Calculated properties

- intermetallic AgGa4 (No. 63): r²SCAN absorption of a small sphere in water (400 to 700 nm) 7.2 μm²/μm³, absorption of a small sphere in water (700 to 1350 nm) 2.9 μm²/μm³
- intermetallic Y6Ru5Zn (No. 65): r²SCAN absorption of a small sphere in water (400 to 700 nm) 19 μm²/μm³, absorption of a small sphere in water (700 to 1350 nm) 5.8 μm²/μm³
- HfZrIrCu (F-43m): r²SCAN absorption of a small sphere in water (400 to 700 nm) 20 μm²/μm³, absorption of a small sphere in water (700 to 1350 nm) 5.6 μm²/μm³
- Hf5Co2Au (I4/mcm): r²SCAN absorption of a small sphere in water (400 to 700 nm) 14 μm²/μm³, absorption of a small sphere in water (700 to 1350 nm) 4.7 μm²/μm³
- intermetallic MgRhSn4 (No. 140): r²SCAN absorption of a small sphere in water (400 to 700 nm) 11 μm²/μm³, absorption of a small sphere in water (700 to 1350 nm) 3.2 μm²/μm³
- intermetallic ScMgZn2 (No. 194): r²SCAN absorption of a small sphere in water (400 to 700 nm) 16 μm²/μm³, absorption of a small sphere in water (700 to 1350 nm) 5.2 μm²/μm³
- Sc2PdGa3 (Fmmm): r²SCAN absorption of a small sphere in water (400 to 700 nm) 15 μm²/μm³, absorption of a small sphere in water (700 to 1350 nm) 5.5 μm²/μm³
- AlTeSe4 (No. 10): r²SCAN+rVV10 absorption of a small sphere in water (400 to 700 nm) 7.9 μm²/μm³, absorption of a small sphere in water (700 to 1350 nm) 4.2 μm²/μm³
- IrGa (C2/m): r²SCAN absorption of a small sphere in water (400 to 700 nm) 13 μm²/μm³, absorption of a small sphere in water (700 to 1350 nm) 6.7 μm²/μm³
- intermetallic NbNi4Zn (No. 216): r²SCAN absorption of a small sphere in water (400 to 700 nm) 13 μm²/μm³, absorption of a small sphere in water (700 to 1350 nm) 3.8 μm²/μm³
- intermetallic ScMg3Pt3 (No. 65): r²SCAN absorption of a small sphere in water (400 to 700 nm) 24 μm²/μm³, absorption of a small sphere in water (700 to 1350 nm) 4.6 μm²/μm³
- intermetallic LaAu3Ga7 (No. 167): r²SCAN absorption of a small sphere in water (400 to 700 nm) 10 μm²/μm³, absorption of a small sphere in water (700 to 1350 nm) 2.7 μm²/μm³
- Sc6GeAs3S2 (No. 12): r²SCAN absorption of a small sphere in water (400 to 700 nm) 14 μm²/μm³, absorption of a small sphere in water (700 to 1350 nm) 7.2 μm²/μm³
- ScNiB4 (scandium nickel boride) (No. 55): r²SCAN absorption of a small sphere in water (400 to 700 nm) 15 μm²/μm³, absorption of a small sphere in water (700 to 1350 nm) 8.0 μm²/μm³
- intermetallic Ca3Ag4Al2 (No. 12): r²SCAN absorption of a small sphere in water (400 to 700 nm) 28 μm²/μm³, absorption of a small sphere in water (700 to 1350 nm) 5.0 μm²/μm³
- PdAgZn4 (Cmmm): r²SCAN absorption of a small sphere in water (400 to 700 nm) 22 μm²/μm³, absorption of a small sphere in water (700 to 1350 nm) 2.4 μm²/μm³